Calculated properties

With GGA-PBEsol, we obtain for a (111)-oriented Mn3Rh surface (Pm-3m) (t_film = 4.1 Å) an average DOS within approximately ±0.2 eV of the Fermi level of 1.465 states/eV per atom.